Simulation summary

orthorhombic Hf2V2O9 (space group Cmce), temperature: 300
functional: Boltzmann equation in r²SCAN+U
average lattice thermal conductivity at room temperature (r2SCAN+U): 3.32 W/m·K
κ_lat along the lowest-conductivity axis (T = 300 K, BTE, r²SCAN+U): 2.92 W/m·K
κL,max/κL,min at room temperature from the r²SCAN+U phonon BTE: 1.28
mean phonon Γ/ω (r2SCAN+U, 300 K): 3.0 %
relative contribution of phonon coherences to the lattice thermal conductivity at room temperature (BTE, r2SCAN+U): 15.33 %

rhombohedral MgNi4O8 (space group R-3m), temperature: 300
functional: Boltzmann equation in r²SCAN+U
remark: without scattering by spins
average lattice thermal conductivity at room temperature (r2SCAN+U): 31.4 W/m·K
κ_lat along the lowest-conductivity axis (T = 300 K, BTE, r²SCAN+U): 15.13 W/m·K
κL,max/κL,min at room temperature from the r²SCAN+U phonon BTE: 2.61